EAM (force field) predicts that PtAuCu6 (Fm-3m) has a transverse speed of sound in a polycrystal of 1.687 km/s and an elastic Debye temperature of 244.5 K.